Simulation summary

trigonal LiRhS2 (P-3m1) was studied in PET-OMat-S (machine-learned potential), where its unit cell volume equals 63.52 Å³ and its number of formula units Z equals 1.
Within rVV10, monoclinic Ga2I3Br (C2) is found to have a unit cell volume of 466.2 Å³ and a number of formula units Z of 2.
tetragonal Y2MnAg (P4/mmm) was studied in r²SCAN, where its unit cell volume equals 95.20 Å³ and its number of formula units Z equals 1.
Within GGA-PBE, tetragonal V9Ru2Ni2Ge (I4/mcm) is found to have a unit cell volume (Z = 4) of 747.0 Å³ and a volume per atom of 13.34 Å³.
orthorhombic MgTe2 (Pnnm) was studied in r²SCAN, where its unit cell volume equals 182.8 Å³ and its number of formula units Z equals 2.
monoclinic YLuH4S4Cl2 (Pm) was studied in BEEF-vdW, where its unit cell volume equals 233.0 Å³ and its number of atoms in the cell equals 12.
Within GGA-PBE, Sr2HfZrO6 (P4/mmm) is found to have a unit cell volume (10 atoms) of 144.0 Å³.
Within r²SCAN, orthorhombic YGeBi (Cmcm) is found to have a unit cell volume of 308.0 Å³, a number of atoms in the cell of 12 and a volume per atom of 25.66 Å³.
rhombohedral ZrTiS4 (R-3m) was studied in PET-OMat-S (machine-learned potential), where its unit cell volume (hexagonal axes) equals 324.8 Å³ and its number of formula units Z equals 3.
trigonal PdNi3Au3In3 (P3m1) was studied in GGA-PBEsol, where its unit cell volume (Z = 1) equals 169.0 Å³ and its volume per atom equals 16.90 Å³.
In2Al2PBi3 (P3m1) was studied in r²SCAN, where its unit cell volume (8 atoms) equals 255.7 Å³.
W3Au (Fm-3m) was studied in r²SCAN, where its unit cell volume (16 atoms) equals 261.7 Å³ and its volume per atom equals 16.36 Å³.
Within r²SCAN, monoclinic Zn5Se2Te3 (C2/m) is found to have a unit cell volume of 437.2 Å³, a number of formula units Z of 2 and a volume per atom of 21.86 Å³.
trigonal B3AsSb2 (P3m1) was studied in GGA-PBEsol, where its unit cell volume equals 196.4 Å³, its number of atoms in the cell equals 12 and its volume per atom equals 16.36 Å³.
Within r²SCAN, Ra2BaTeO6 (Fm-3m) is found to have a unit cell volume (Z = 4) of 706.8 Å³.
AgPd3S4 (Cmmm) was studied in r²SCAN, where its unit cell volume equals 316.3 Å³ and its number of formula units Z equals 2.
Within r²SCAN, rhombohedral Mg2AlB4O (R-3m) is found to have a unit cell volume (hexagonal axes, 24 atoms) of 216.7 Å³.
Within r²SCAN, orthorhombic Hf6In5Sb (Cmmm) is found to have a unit cell volume (Z = 2) of 514.9 Å³.
tetragonal BaRu2P2 (I4/mmm) was studied in GGA-PBEsol, where its unit cell volume (10 atoms) equals 192.4 Å³ and its volume per atom equals 19.24 Å³.
Within MACE-MPA-0 (machine-learned potential), CdFeO2 (P4/mmm) is found to have a unit cell volume of 50.73 Å³ and a number of formula units Z of 1.
tetragonal TaNb2 (I4/mmm) was studied in GGA-PBEsol, where its unit cell volume (Z = 2) equals 105.3 Å³ and its volume per atom equals 17.56 Å³.
orthorhombic HfO2 (Pca21) was studied in SevenNet-l3i5 (machine-learned potential), where its unit cell volume equals 135.3 Å³ and its number of atoms in the cell equals 12.
rhombohedral BaSrO2 (R-3m) was studied in r²SCAN, where its unit cell volume (hexagonal axes) equals 229.9 Å³, its number of formula units Z equals 3 and its volume per atom equals 19.16 Å³.
Within r²SCAN, MgIn2ZrN4 (Pmm2) is found to have a unit cell volume (Z = 1) of 113.0 Å³.